formula	space group	functional	result
La₆PSe₃S₂	C2/m, monoclinic	r2SCAN+rVV10	mean Bader basin volume (La) 23.0 Å³; mean Bader basin volume (P) 31.2 Å³; mean Bader basin volume (Se) 32.9 Å³; mean Bader basin volume (S) 28.4 Å³
La3Mg2RuO9	P21/c	r²SCAN	electron effective mass 18.00 m_e